Calculated properties

formula  symmetry  functional  result
Ca3Ga8Al3  Immm  r2SCAN meta-GGA  unscreened plasma energy of free electrons 4.76 eV; least unscreened plasma energy over polarisations 3.87 eV; lowest plasmon 13.69 eV; plasmonic quality −ε1/ε2 at 633 nm 0.09; sunlight absorbed by an opaque piece 33 %; daylight through a 10 nm film 13 %
Sc2Zn  Pnma  r2SCAN meta-GGA  unscreened plasma energy of free electrons 1.66 eV; least unscreened plasma energy over polarisations 1.44 eV; lowest plasmon 13.34 eV; plasmonic quality −ε1/ε2 at 633 nm 0.17; sunlight absorbed by an opaque piece 44 %; daylight through a 10 nm film 29 %
HfCu2  I4/mmm  r2SCAN meta-GGA  unscreened plasma energy of free electrons 3.12 eV; least unscreened plasma energy over polarisations 2.54 eV; lowest plasmon 12.03 eV; sunlight absorbed by an opaque piece 47 %; daylight through a 10 nm film 21 %; width of hyperbolic range 0.00 eV
Ho2RhIn8  P4/mmm  r2SCAN meta-GGA  unscreened plasma energy of free electrons 4.94 eV; least unscreened plasma energy over polarisations 3.65 eV; lowest plasmon 12.33 eV; plasmonic quality −ε1/ε2 at 633 nm 0.21; sunlight absorbed by an opaque piece 34 %; daylight through a 10 nm film 16 %
MgAuZn2  I-4m2  r2SCAN meta-GGA  unscreened plasma energy of free electrons 7.65 eV; least unscreened plasma energy over polarisations 6.88 eV; lowest plasmon 10.83 eV; plasmonic quality −ε1/ε2 at 633 nm 1.2; sunlight absorbed by an opaque piece 18 %; daylight through a 10 nm film 16 %
Hf2W3Si4  P21/c  r2SCAN meta-GGA  unscreened plasma energy of free electrons 3.31 eV; least unscreened plasma energy over polarisations 3.05 eV; lowest plasmon 21.14 eV; plasmonic quality −ε1/ε2 at 633 nm 0.07; sunlight absorbed by an opaque piece 42 %; daylight through a 10 nm film 26 %
NdPdAs  P63/mmc  r2SCAN meta-GGA  unscreened plasma energy of free electrons 1.99 eV; least unscreened plasma energy over polarisations 1.27 eV; lowest plasmon 13.66 eV; sunlight absorbed by an opaque piece 53 %; daylight through a 10 nm film 28 %; width of hyperbolic range 0.00 eV
Ta2Be3Al  P63/mmc  r2SCAN meta-GGA  unscreened plasma energy of free electrons 3.26 eV; least unscreened plasma energy over polarisations 2.56 eV; lowest plasmon 20.52 eV; sunlight absorbed by an opaque piece 44 %; daylight through a 10 nm film 22 %; width of hyperbolic range 0.00 eV
Ba2Ag4Sn3Ge  P-4m2  r2SCAN meta-GGA  unscreened plasma energy of free electrons 4.62 eV; least unscreened plasma energy over polarisations 3.31 eV; lowest plasmon 10.85 eV; plasmonic quality −ε1/ε2 at 633 nm 0.67; sunlight absorbed by an opaque piece 38 %; daylight through a 10 nm film 49 %
rock-salt holmium bismuthide  -  r2SCAN+rVV10  unscreened plasma energy of free electrons 2.38 eV; lowest plasmon 13.10 eV; sunlight absorbed by an opaque piece 58 %; daylight through a 10 nm film 32 %; mean interband ε2 from 800 to 2500 nm 9.6
La2Pd2Al  Immm  r2SCAN meta-GGA  unscreened plasma energy of free electrons 3.79 eV; least unscreened plasma energy over polarisations 3.65 eV; lowest plasmon 11.77 eV; plasmonic quality −ε1/ε2 at 633 nm 0.40; sunlight absorbed by an opaque piece 41 %; daylight through a 10 nm film 33 %
CaLaMgIn  F-43m  r2SCAN meta-GGA  unscreened plasma energy of free electrons 2.92 eV; lowest plasmon 10.12 eV; plasmonic quality −ε1/ε2 at 633 nm 0.11; sunlight absorbed by an opaque piece 41 %; daylight through a 10 nm film 20 %; mean interband ε2 from 800 to 2500 nm 29
Sr2Ir3ZnGa4  P-4m2  r2SCAN meta-GGA  unscreened plasma energy of free electrons 4.16 eV; least unscreened plasma energy over polarisations 3.22 eV; lowest plasmon 13.60 eV; plasmonic quality −ε1/ε2 at 633 nm 0.33; sunlight absorbed by an opaque piece 36 %; daylight through a 10 nm film 27 %
Fe3Co5  P4/mmm  r2SCAN meta-GGA  unscreened plasma energy of free electrons 7.31 eV; least unscreened plasma energy over polarisations 7.24 eV; lowest plasmon 8.80 eV; plasmonic quality −ε1/ε2 at 633 nm 0.11; sunlight absorbed by an opaque piece 35 %; daylight through a 10 nm film 26 %
YSc5Rh6  Cmmm  r2SCAN meta-GGA  unscreened plasma energy of free electrons 4.49 eV; least unscreened plasma energy over polarisations 4.37 eV; lowest plasmon 11.04 eV; plasmonic quality −ε1/ε2 at 633 nm 0.51; sunlight absorbed by an opaque piece 41 %; daylight through a 10 nm film 46 %
LaMg5Pt2  Immm  r2SCAN meta-GGA  unscreened plasma energy of free electrons 4.85 eV; least unscreened plasma energy over polarisations 4.37 eV; lowest plasmon 10.99 eV; plasmonic quality −ε1/ε2 at 633 nm 1.0; sunlight absorbed by an opaque piece 29 %; daylight through a 10 nm film 34 %
YZrTe4  P2/m  r2SCAN+rVV10  unscreened plasma energy of free electrons 3.06 eV; least unscreened plasma energy over polarisations 2.56 eV; lowest plasmon 16.43 eV; sunlight absorbed by an opaque piece 62 %; daylight through a 10 nm film 42 %; width of hyperbolic range 0.00 eV
Rb2IrBr2Cl4  I4/mmm  r2SCAN+rVV10  unscreened plasma energy of free electrons 1.33 eV; least unscreened plasma energy over polarisations 1.26 eV; lowest plasmon 0.72 eV; width of clear window above plasmon 0.38 eV; sunlight absorbed by an opaque piece 88 %; daylight through a 10 nm film 94 %
La5Se7  C2/m  r2SCAN+rVV10  unscreened plasma energy of free electrons 1.76 eV; least unscreened plasma energy over polarisations 0.85 eV; lowest plasmon 0.95 eV; interband onset 1.89 eV; width of clear window above plasmon 0.94 eV; sunlight absorbed by an opaque piece 77 %
TaCuSi  Pnma  r2SCAN meta-GGA  unscreened plasma energy of free electrons 2.27 eV; least unscreened plasma energy over polarisations 2.15 eV; lowest plasmon 20.65 eV; sunlight absorbed by an opaque piece 47 %; daylight through a 10 nm film 25 %; width of hyperbolic range 0.00 eV
CaLa4N4  I4/m  r2SCAN meta-GGA  unscreened plasma energy of free electrons 2.55 eV; least unscreened plasma energy over polarisations 2.29 eV; lowest plasmon 11.31 eV; sunlight absorbed by an opaque piece 72 %; daylight through a 10 nm film 68 %; width of hyperbolic range 0.00 eV
La2Mg3Ni2In  Cm  r2SCAN meta-GGA  unscreened plasma energy of free electrons 2.62 eV; least unscreened plasma energy over polarisations 1.84 eV; lowest plasmon 11.75 eV; plasmonic quality −ε1/ε2 at 633 nm 0.00; sunlight absorbed by an opaque piece 42 %; daylight through a 10 nm film 19 %
Y2Au3Ga6  P-62m  r2SCAN meta-GGA  unscreened plasma energy of free electrons 3.82 eV; least unscreened plasma energy over polarisations 3.27 eV; lowest plasmon 13.85 eV; sunlight absorbed by an opaque piece 42 %; daylight through a 10 nm film 20 %; width of hyperbolic range 0.00 eV
CaLaIr4Si4  P4/mmm  r2SCAN meta-GGA  unscreened plasma energy of free electrons 4.15 eV; least unscreened plasma energy over polarisations 3.60 eV; lowest plasmon 16.45 eV; sunlight absorbed by an opaque piece 49 %; daylight through a 10 nm film 34 %; width of hyperbolic range 0.00 eV
Zr2CuIn3  Cm  r2SCAN meta-GGA  unscreened plasma energy of free electrons 2.35 eV; least unscreened plasma energy over polarisations 1.86 eV; lowest plasmon 13.77 eV; sunlight absorbed by an opaque piece 48 %; daylight through a 10 nm film 27 %; width of hyperbolic range 0.00 eV
CaLa3Zn2  P4/mmm  r2SCAN meta-GGA  unscreened plasma energy of free electrons 2.36 eV; least unscreened plasma energy over polarisations 1.01 eV; lowest plasmon 11.08 eV; plasmonic quality −ε1/ε2 at 633 nm 0.55; sunlight absorbed by an opaque piece 36 %; daylight through a 10 nm film 28 %
cubic Laves phase PrMg2  -  r2SCAN meta-GGA  unscreened plasma energy of free electrons 3.47 eV; lowest plasmon 10.93 eV; plasmonic quality −ε1/ε2 at 633 nm 0.44; sunlight absorbed by an opaque piece 36 %; daylight through a 10 nm film 30 %; mean interband ε2 from 800 to 2500 nm 46
Au4SnBi2Sb  I4/mmm  r2SCAN+rVV10  unscreened plasma energy of free electrons 8.28 eV; least unscreened plasma energy over polarisations 7.35 eV; lowest plasmon 9.73 eV; plasmonic quality −ε1/ε2 at 633 nm 1.2; sunlight absorbed by an opaque piece 15 %; daylight through a 10 nm film 14 %
Fe5NiRh2  I4/mmm  r2SCAN meta-GGA  unscreened plasma energy of free electrons 4.91 eV; least unscreened plasma energy over polarisations 4.83 eV; sunlight absorbed by an opaque piece 38 %; daylight through a 10 nm film 19 %; width of hyperbolic range 0.00 eV; mean interband ε2 from 800 to 2500 nm 37
AuSn4Te2Se  P2/m  r2SCAN+rVV10  unscreened plasma energy of free electrons 5.18 eV; least unscreened plasma energy over polarisations 4.93 eV; lowest plasmon 14.90 eV; plasmonic quality −ε1/ε2 at 633 nm 0.34; sunlight absorbed by an opaque piece 30 %; daylight through a 10 nm film 15 %
Pd2CuAu6  C2/m  r2SCAN meta-GGA  unscreened plasma energy of free electrons 6.57 eV; least unscreened plasma energy over polarisations 6.27 eV; plasmonic quality −ε1/ε2 at 633 nm 0.76; sunlight absorbed by an opaque piece 29 %; daylight through a 10 nm film 32 %; width of hyperbolic range 0.00 eV
Ba2Pt3CuZn4  P-4m2  r2SCAN meta-GGA  unscreened plasma energy of free electrons 3.92 eV; least unscreened plasma energy over polarisations 2.96 eV; lowest plasmon 10.05 eV; plasmonic quality −ε1/ε2 at 633 nm 0.47; sunlight absorbed by an opaque piece 39 %; daylight through a 10 nm film 33 %